Computed values

[PBEsol] TiNiAl2 in Cmcm: formation energy = -0.5 eV per atom
[r2SCAN] Zr6FeSi2 in P-62m: mean Bader basin volume (Zr) = 17.1 Å³, mean Bader basin volume (Fe) = 22.2 Å³, mean Bader basin volume (Si) = 25.4 Å³
[r2SCAN] Mo2Fe21B6 in Fm-3m: plasma frequency = 2.43 eV, rms Fermi velocity = 2.50 ×10⁵ m/s, resistivity times mean free path = 24.1 ×10⁻¹⁶ Ω m², spin polarisation of current = 63 %
[r2SCAN] Lu3Pt4 in R-3: absorption of a small sphere in water (400 to 700 nm) = 17 μm²/μm³, absorption of a small sphere in water (700 to 1350 nm) = 4.6 μm²/μm³
[strained cells' levels (r2SCAN, without spin-orbit coupling)] 2H-MoTe2 in P63/mmc: electrons' deformation potential = 1.7 eV
[r2SCAN+rVV10] amorphous Si53B22Ca18Y7 oxynitride with 30% N (remark: a learned potential made the glass): electronic dielectric constant = 3.02, static dielectric constant = 9.29
[r2SCAN+SOC] PdSe6Br2 in P-1 (remark: The undoped crystal's own electrons and holes change the coefficient by 10 μV/K or more up to 10¹⁹ per cm³ at 900 K, and the second set's often at heavier doping and lower temperature too. Those values hang on the gap, and on giving electrons and holes the same relaxation time. r2SCAN usually makes a gap too narrow. HSE06 gives these bands a gap of 1.60 eV): undoped conductivity over relaxation time (600 K) = 0.0015 ×10¹⁸ per Ω m s, undoped conductivity over relaxation time (900 K) = 0.049 ×10¹⁸ per Ω m s
[r2SCAN] BaSrPd2Tl4 in Amm2: wavelength (dip in reflectance) = 670 nm, reflectance (dip in reflectance) = 52 %
[r2SCAN+U+rVV10] RbTlMn2Br8 in P-3: sizes of spin moments (with spin-orbit coupling, Mn) = 4.35 μB
[r2SCAN] K4P2S6·4H2O in P21/c, (010) slab, top layer K, then KS: surface energy = 0.3 J/m²
[PBEsol with the coupling to phonons] HfZrCu2Ga2 in P-6m2: Sommerfeld coefficient γ = 4.68 mJ/(mol K²)
[r2SCAN shifted to the HSE06 gap] Sr3CaTc2N6 in P-3m1: refractive index at 589 nm (across c) = 2.60, refractive index at 589 nm (along c) = 2.40
[r2SCAN] ordered PbS0.5Te0.5 in Pmc21: volume = 33 Å³ per atom
[LDA] ordered Zr1.5Ti1.5Te2 in Amm2: density of states within about 0.4 eV of the Fermi level = 0.822 states/eV per atom
[r2SCAN+rVV10] Pnma LaScO3(100) on Pm-3m NiAl(110) (remark: an idealized interface; this method failed its lab check): inverse interface capacitance with frozen ions = 1.2 m²/F, added equivalent oxide thickness with frozen ions = 0.4 Å
[r2SCAN] Ba2InAl4Ge3 in P-4m2: quadrupole coupling size (In) = 220 MHz, highest NQR line (In) = 36.7 MHz